[rev-vdW-DF2] AgBiTe2 (R-3m): cell volume (hexagonal axes, Z = 3) = 363.7 Å³
[GGA-PBEsol] LaAu3Al3 (Pmmn): volume of the unit cell (Z = 2) = 266.9 Å³
[HISS] Na2IrF6 (P-31m): cell volume = 120.7 Å³, number of atoms in the cell = 9
[r2SCAN+U] Be2NiAl2GeO8 (P21/c): cell volume V (Z = 2) = 238.6 Å³